Simulation summary

Within RPBE, RuPt in P4/mmm is found to have a unit cell volume of 29.73 Å³, a number of atoms in the cell of 2 and a volume per atom of 14.87 Å³.
Rb3Ti3O(PO4)3(P2O7) in Pca21 was studied in vdW-DF-cx, where its unit cell volume equals 1725 Å³ and its number of atoms in the cell equals 124.
Within r2SCAN, ZrBeB in P-6m2 is found to have a unit cell volume of 35.25 Å³ and a number of formula units Z of 1.
Within r2SCAN, Nb2Mn3Ir in C2/m is found to have a unit cell volume of 180.1 Å³ and a number of atoms in the cell of 12.
BiGaV2S6 in P2_1/m was studied in r²SCAN+rVV10, where its unit cell volume equals 409.2 Å³ and its number of formula units Z equals 2.
Within HSE06, sodium phosphide in Fm-3m is found to have a unit cell volume (Z = 4) of 331.7 Å³.
Ag2CuAl in C2/m was studied in r2SCAN, where its unit cell volume (Z = 2) equals 121.3 Å³ and its volume per atom equals 15.16 Å³.
Cu2MgSnS2Se2 in C2 was studied in HSE06, where its unit cell volume equals 360.6 Å³ and its number of formula units Z equals 2.
Co4BeGeB2 in I4/mcm was studied in r2SCAN, where its unit cell volume (32 atoms) equals 296.6 Å³ and its volume per atom equals 9.270 Å³.
Sr2LaNbO6 in R-3 was studied in HSE06, where its unit cell volume (hexagonal axes) equals 454.6 Å³, its number of atoms in the cell equals 30 and its volume per atom equals 15.15 Å³.
ordered Ga0.875Al0.125P in F-43m was studied in r2SCAN, where its unit cell volume equals 1299 Å³ and its number of atoms in the cell equals 64.
TiRuNiAl in P4mm was studied in LDA, where its unit cell volume (Z = 1) equals 51.17 Å³.
Within PET-OMat-S (machine-learned potential), PtPd2 in I4/mmm is found to have a unit cell volume of 92.11 Å³, a number of atoms in the cell of 6 and a volume per atom of 15.35 Å³.
Within PBEsol, Ti3VAl2C2 in P3m1 is found to have a unit cell volume (Z = 1) of 104.6 Å³ and a volume per atom of 13.07 Å³.
Na8O3(O2) in Cmmm was studied in r2SCAN, where its unit cell volume (26 atoms) equals 359.1 Å³ and its volume per atom equals 13.81 Å³.
KRhSe2 in R-3m was studied in PBEsol, where its unit cell volume (hexagonal axes, 12 atoms) equals 266.5 Å³.